First-principles data

[r²SCAN+rVV10] BSCl (space group No. 62): average electron effective mass = 0.41 mₑ
[DFT (PBEsol)] monoclinic MgWO4: static ε_r = 14 [measured: static permittivity = 18 (298 K, eps22 component, 5-500 kHz)]
[DFT (r2SCAN)] KBaSbO4 (space group No. 107): average electron effective mass = 0.56 mₑ
[DFT (r2SCAN)] Mg3Ni2 (space group No. 148): volume = 16 Å³/atom
[r²SCAN and r²SCAN+rVV10] As2Te2S (space group No. 166): clamped-ion dielectric permittivity ε(∞) = 28.9, ionic dielectric constant ε_ion = 188, refractive index (RI) = 5.38, Δn = 2.009, normal-incidence reflectivity from ε_∞ = 0.471, optical polarizability = 27.6 Å³ per formula unit
[DFT (r2SCAN)] Ba2Au3Sn4Ge (space group No. 115): occupation n_5p per Ba atom = 6.0, Ba 5p-band center vs. E_F (occupied states) = -13.90 eV, occupation n_5d per Au atom = 9.7, Au 5d-band center vs. E_F (occupied states) = -4.89 eV, occupation n_5s per Sn atom = 1.6, Sn 5s-band center vs. E_F (occupied states) = -7.30 eV
[DFT (r2SCAN)] RhCuAg (space group P4/nmm): closest Rh–Cu contact distance = 2.62 Å, closest Cu–Ag contact distance = 2.71 Å
[DFT (r2SCAN)] Pd5Au4Al4 (space group No. 87): V_zz(Al) = 1.40 ×10²¹ V/m², (V_xx − V_yy)/V_zz at the Al site = 0.07, absolute value of the nuclear quadrupole coupling constant of aluminum = 4.97 MHz, highest Al NQR frequency = 1.49 MHz
[r²SCAN+rVV10] Ca3P2 (space group No. 12): elastic constant C44 = 21.1 GPa, elastic constant C55 = 22.7 GPa, elastic constant C66 = 35.2 GPa, elastic constant C15 = 10.0 GPa, elastic constant C25 = 3.6 GPa, elastic constant C35 = -1.5 GPa
[DFT (r2SCAN)] cubic Ca3N2: mass density = 2.66 g/cm³, formation energy with respect to competing phases = -63 meV/atom, cohesive energy per atom = 4.13 eV/atom [measured: density = 2.63 g/cm³ (cubic, X-ray)]
[DFT (r2SCAN)] melt-quenched amorphous aluminum silicon scandium oxide (Al0.73Si0.17Sc0.1O1.585) (remark: a learned potential made the glass): formation energy per atom = -3.137 eV/atom
[DFT (r2SCAN)] V2CrNiIr2Al2 (space group No. 115): mean Bader charge on vanadium atoms = 1.10 e, mean Bader charge on chromium atoms = 0.17 e, mean Bader charge on nickel atoms = -0.63 e, mean Bader charge on iridium atoms = -2.88 e, mean Bader charge on aluminum atoms = 2.00 e
[DFT (LDA)] SiH3Br (space group No. 36), at a pressure of 2 GPa: lowest ω_opt(Γ) (< 0 if imaginary) = 57.23 cm-1
[Boltzmann equation in r²SCAN+rVV10] Cs2CdTe2 (space group No. 72), temperature: 300: κ_l,avg (300 K, phonon BTE, r2SCAN) = 0.63 W m⁻¹ K⁻¹, κ_lat along the lowest-conductivity axis (T = 300 K, BTE, r²SCAN) = 0.41 W m⁻¹ K⁻¹, max/min LTC anisotropy at 300 K (DFT-r2SCAN + BTE) = 2.35, average frequency-normalised phonon broadening at 300 K from r2SCAN including dispersion interactions = 3.6 %, proportion of κ_lat due to interband phonon tunnelling at 300 K (r2SCAN with vdW interactions) = 13 %
[r²SCAN with HSE06 band edges] gallium antimonide (001) contacted by HfRu (remark: this method failed its lab check): E_c − E_F at the interface = 0.38 eV, E_F − E_v at the interface = 0.16 eV
[r²SCAN+rVV10] Rb3Tl3BaI8 (space group No. 166): V_zz(Ba) = 0.41 ×10²¹ V/m², (V_xx − V_yy)/V_zz at the Ba site = 0.00, absolute value of the nuclear quadrupole coupling constant of barium = 2.35 MHz, highest Ba NQR frequency = 1.17 MHz
[DFT (r2SCAN)] Ag2InBS4 (101) (space group No. 82): surface energy γ = 0.3 J/m²
[r²SCAN+rVV10] PdGeO4 (space group No. 12), small hole polaron: E_ST = 0.07 eV, energy level above the valence band maximum = 0.52 eV, lattice deformation energy = 0.45 eV
[r²SCAN+rVV10] TiGa3 (101) [I4/mmm]/lanthanum oxyfluoride (101) [P4/nmm]: d_min (film–substrate) = 1.85 Å, interface dipole barrier = 1.36 eV
[r²SCAN+U] Li2UMoO6 (space group No. 1): energy above the ground-state hull = 93 meV/atom, mass density = 6.47 g/cm³
[r²SCAN+rVV10 with HSE06 band edges] Fm-3m Fe3Si(110) on Pm-3m LaAlO3(110) (remark: this method failed a lab check: a barrier's change between two metals on one substrate): E_c − E_F at the interface = 0.883 eV, E_F − E_v at the interface = 3.99 eV
[DFT (r2SCAN)] Y3Rh9GeB2 (space group No. 164): occupation n_4p per Ge atom = 2.7, Ge 4p-band center vs. E_F (occupied states) = -4.02 eV, occupation n_2p per B atom = 2.4, B 2p-band center vs. E_F (occupied states) = -4.56 eV
[DFT (r2SCAN)] Cu2ZnIn2S5 (space group No. 8), small hole polaron (remark: no self-trapped carrier was found): E_ST = 0.00 eV
[G₀W₀@r²SCAN] Pd5Cu2In2 (space group Cmcm), start: r²SCAN: G0W0 electron lifetime at 2 eV = 13.3 fs, hot-electron inelastic mean free path at 2 eV calculated with G0W0 = 15.0 nm, G0W0 hole lifetime at 2 eV = 8.1 fs, hole λ_inel (2 eV, G₀W₀) = 1.0 nm, hot-electron inelastic mean free path at 5 eV calculated with G0W0 = 2.5 nm